Sr2Ni15Zn2 in R-3m
functional: DFT (r2SCAN)
E_hull: 47 meV/atom
E_coh: 4.04 eV/atom
total DOS at the Fermi energy: 1.00 per eV per atom
γ_bare: 44.8 mJ/(mol K²)
calculated density: 7.94 g/cm^3

Pb2HfNbO6 in R3m
functional: PBEsol+DMFT
electronic specific-heat coefficient γ: 18.72 mJ/(mol K²)

MnCo in P-6m2
functional: DFT (r2SCAN)
standard entropy at 298.15 K: 49.42 J/(mol K)

Bi6WO12 in R-3
functional: r2SCAN+rVV10
heat capacity at constant volume (50 K): 110 J/(mol K)
heat capacity at constant volume (100 K): 218 J/(mol K)
heat capacity at constant volume (200 K): 340 J/(mol K)
heat capacity at constant volume (298 K): 397 J/(mol K)
heat capacity at constant volume (600 K): 450 J/(mol K)
heat capacity at constant volume (1000 K): 466 J/(mol K)

LaMnIrP2 in F222
functional: PBEsol+DMFT
electronic specific-heat coefficient γ: 8.925 mJ/(mol K²)

Mn2FeO3 in I-4m2, temperature: 300
functional: PET-OMat, anharmonic (SCPH), at 300 K, on a structure that the potential relaxed and DFT didn't
MLIP-based SCPH volume V at T = 300 K: 14.05 Å³ per atom
vibrational entropy at 300 K from SCPH with a machine-learning potential: 151.2 J/(mol K)

BaIn2O4 in Fd-3m
functional: r2SCAN, harmonic, at constant volume
r2SCAN harmonic phonon heat capacity at 298 K: 146.3 J/(mol K)

MoSeS in P-3m1
functional: r2SCAN+rVV10
heat capacity at constant volume (50 K): 10.5 J/(mol K)
heat capacity at constant volume (100 K): 31.8 J/(mol K)
heat capacity at constant volume (200 K): 56.7 J/(mol K)
heat capacity at constant volume (298 K): 65.7 J/(mol K)
heat capacity at constant volume (600 K): 72.3 J/(mol K)
heat capacity at constant volume (1000 K): 73.8 J/(mol K)

NaAg3Cl6 in Cmmm
functional: r2SCAN+rVV10
E_hull: 41 meV/atom
E_coh: 2.74 eV/atom
total DOS at the Fermi energy: 0.32 per eV per atom
γ_bare: 7.6 mJ/(mol K²)
calculated density: 3.84 g/cm^3

ScHfRu in Amm2
functional: DFT (r2SCAN)
E_hull: 87 meV/atom
E_coh: 6.05 eV/atom
total DOS at the Fermi energy: 0.61 per eV per atom
γ_bare: 4.35 mJ/(mol K²)
calculated density: 9.57 g/cm^3
DFT+SOC formation energy: -0.494 eV/atom

Rb3Pa2H2O5 in I4/mmm
functional: DFT (r2SCAN)
E_hull: 40 meV/atom
E_coh: 5.22 eV/atom
total DOS at the Fermi energy: 0.87 per eV per atom
γ_bare: 24.7 mJ/(mol K²)
calculated density: 5.75 g/cm^3
DFT+SOC formation energy: -2.414 eV/atom

TaNi2Se3 in P21/m
functional: r2SCAN+rVV10
E_hull: 14 meV/atom
E_coh: 4.98 eV/atom
total DOS at the Fermi energy: 0.47 per eV per atom
γ_bare: 6.66 mJ/(mol K²)
calculated density: 7.72 g/cm^3
DFT+SOC formation energy: -0.601 eV/atom